FeZrSe (iron zirconium selenide) (No. 216); r²SCAN; total spin moment 0.00 μB/formula unit
NaCa2N6 (sodium calcium nitride) (No. 139); r²SCAN; total spin moment 0.00 μB/formula unit
OsS2Br12 (No. 12); MS0 (remark: another spin order may be lower); total spin moment 2.00 μB/formula unit
K2RhAs2 (potassium rhodium arsenide) (No. 63); GGA-PBEsol; total spin moment 0.00 μB/formula unit
VSn3SSe7 (Cm); LDA; total spin moment 0.00 μB/formula unit
intermetallic MgMnIrPt (No. 216); LDA (VWN) (remark: not the ground state); total spin moment 4.10 μB/formula unit
NaCaTiOsO6 (P21); r2SCAN+U; total spin moment 0.00 μB/formula unit
ZnGeTeO6 (P42nm); r2SCAN+rVV10; total spin moment 0.00 μB/formula unit
Zr4TaNbN6 (P-6m2); r²SCAN; total spin moment 0.00 μB/formula unit
HgCd2O3 (mercury cadmium oxide) (No. 12); r²SCAN; total spin moment 0.00 μB/formula unit
intermetallic FeCoNi (No. 10); LDA (remark: another spin order may be lower); total spin moment 4.81 μB/formula unit
Hg(UO2)2(SeO4)3 (No. 2); r2SCAN+rVV10; total spin moment 0.00 μB/formula unit
CrTaF6 (chromium tantalum fluoride) (No. 225); r2SCAN+U; total spin moment 0.00 μB/formula unit
intermetallic YIrZn2 (No. 63); r²SCAN; total spin moment 0.00 μB/formula unit
intermetallic Co5NiCu4 (No. 156); GGA-PBEsol (remark: another spin order may be lower); total spin moment 8.29 μB/formula unit
HfNi2Si3 (hafnium nickel silicide) (No. 139); r²SCAN; total spin moment 0.00 μB/formula unit
PbZn(BO3)2 (R-3); r2SCAN+rVV10; total spin moment 0.00 μB/formula unit
intermetallic Cu2CoSn (No. 225); optB86b-vdW (remark: other calculations of this phase find no net moment); total spin moment 0.84 μB/formula unit
intermetallic DyTi2In3Ga (No. 42); GGA-PBEsol (remark: another spin order may be lower); total spin moment 4.60 μB/formula unit
BaMnO2 (barium manganese oxide) (No. 122); r2SCAN+U; total spin moment 0.00 μB/formula unit
rhombohedral bismuth(III) selenide (No. 166); r2SCAN+rVV10; total spin moment 0.00 μB/formula unit
B3O2F5 (No. 4); r²SCAN; total spin moment 0.00 μB/formula unit
CuFe5N4 (copper iron nitride) (No. 25); r²SCAN; total spin moment 2.76 μB/formula unit
Rb2NiCl5 (rubidium nickel chloride) (No. 107); PBEsol+SOC; total spin moment 1.00 μB/formula unit